Task: estimate the r2SCAN+rVV10 result for monoclinic Cs2CeAg2S4 (C2/m, #12).
Answer: unit cell volume (18 atoms) 485.3 Å³